Simulation summary

PET-OMat-S (machine-learned potential) run on Lu₂Pd₂Cd (P4/mbm, no. 127) finished: cell volume = 212.0 Å³, number of atoms in the cell = 10
DFT (PBEsol) run on Sn₄Si₃ (R3m, no. 160) finished: volume of the unit cell (hexagonal axes, Z = 6) = 1174 Å³